Simulation summary

r2SCAN gives the thallium europium molybdenum oxide TlEuMo2O8 (space group P4/nnc, no. 126) a shear modulus of 29.8 GPa, a tensile modulus of 75.1 GPa, a negative ratio of transverse to axial strain of 0.26, a mass per unit volume of 6.04 g/cm3, a bulk modulus of 50.7 GPa and a universal anisotropy factor A_U of 0.33. r2SCAN gives RbCr2PaO8 (space group C2/m) an EFG tensor eigenvalue V_zz for Rb of -2.49 ×10²¹ V/m², a rubidium electric field gradient (EFG) asymmetry parameter of 0.38, a Rb quadrupolar coupling magnitude of 8.03 MHz, a position of the highest-frequency peak in the rubidium NQR spectrum of 4.11 MHz, an EFG tensor eigenvalue V_zz for Cr of -7.23 ×10²¹ V/m² and a chromium electric field gradient (EFG) asymmetry parameter of 0.15. r2SCAN+rVV10 gives the (101) surface of Sb2TeS2 (space group Pnma) (remark: perhaps lowered by a distortion) a surface energy per unit area of 0.2 J/m². r2SCAN predicts that intermetallic NbIn (space group P21/m, no. 11) has an EFG tensor eigenvalue V_zz for Nb of 6.11 ×10²¹ V/m², a niobium electric field gradient (EFG) asymmetry parameter of 0.40, a Nb quadrupolar coupling magnitude of 47.3 MHz, a position of the highest-frequency peak in the niobium NQR spectrum of 7.78 MHz, an EFG tensor eigenvalue V_zz for In of -9.04 ×10²¹ V/m² and an indium electric field gradient (EFG) asymmetry parameter of 0.45. r2SCAN gives the lead scandium fluoride PbScF7 (space group P-1, no. 2) a heat of formation of -3.0 eV/atom. r2SCAN predicts that the sodium calcium protactinium oxide NaCaPaO4 (space group Imma, no. 74) has a m_h* along c of 2.2 mₑ, a hole effective mass along [100] of 6.3 mₑ and a m_h* (∥ b) of 6.9 mₑ. HSE12s+SOC gives ordered Sr0.5Ca0.5PdSi (space group P4mm, no. 99) an atomic volume of 22 Å³/atom. PET-OMat-S (machine-learned potential) predicts that Hf2NSi (space group Immm, no. 71) (remark: without LO-TO splitting) has a top zone-centre optical mode of 549 cm⁻¹. r2SCAN predicts that Rh2AuGe4 (space group R-3m) has an ε′(633 nm) of -2.8 and an optical dielectric constant (imaginary part, 633 nm) of 15. r2SCAN gives intermetallic ZrNiRhAl (space group F-43m, no. 216) a Zr 4d PDOS per atom integrated over occupied states of 3.1, a Zr 4d-band center vs. E_F (occupied states) of -3.01 eV, a Ni 3d PDOS per atom integrated over occupied states of 8.8, a Ni 3d-band center vs. E_F (occupied states) of -2.36 eV, a Rh 4d PDOS per atom integrated over occupied states of 8.3 and a Rh 4d-band center vs. E_F (occupied states) of -3.16 eV. r2SCAN gives a (10-11)-oriented surface of vanadium iron germanide V2Fe3Ge2 (space group R3m, no. 160) (Ge termination above Fe, V, Fe, Ge and Fe and, on the other side, V termination above Fe, Ge, Fe, V and Fe) a surface energy averaged over both terminations of 2.77 J/m² and a half the trace of the mean surface stress tensor (tensile positive) of 2.0 N/m. HSE06 gives GeO5Sr3 (space group P-43m, no. 215) a heat of formation of -2.6 eV/atom. r2SCAN+rVV10 with HSE06 band edges gives Hf(0001) on a polar orthorhombic hafnia-structured HfO2(210) substrate an electron injection barrier of 1.62 eV. In experiments on Hf on HfO2, the Schottky barrier for electrons is 2.15 eV (passive film grown on the metal, in electrolyte, internal photoemission). HSE06 + SOC gives AgCuIn2Te4 (space group I-4) a relaxation-time-normalized electrical conductivity of the undoped crystal parallel to the a axis at 600 K of 0.0021 ×10¹⁸ per Ω m s, a relaxation-time-normalized electrical conductivity of the undoped crystal parallel to the a axis at 900 K of 0.041 ×10¹⁸ per Ω m s, a σ_cc/τ at zero doping and T = 600 K of 0.0019 ×10¹⁸ per Ω m s and a σ_cc/τ at zero doping and T = 900 K of 0.037 ×10¹⁸ per Ω m s. r2SCAN+U predicts that Ge2MnO7Sr2 melilite(110) (half a layer of Mn termination above 2 O) has an occupied surface-state energy referenced to the valence band top of 0.40 eV and a mean in-plane tensile surface stress of 0.8 N/m. r2SCAN predicts that the scandium iridium boride Sc2Ir2B (space group Imma, no. 74) (remark: the magnetic order is undecided) has a highest magnetic moment on any atom of 0.19 Bohr magnetons, a J_s of 0.01 T, a Fermi-level spin polarization magnitude of 7 % and an E(lowest non-FM order) − E(FM) of 0.0 meV per magnetic atom.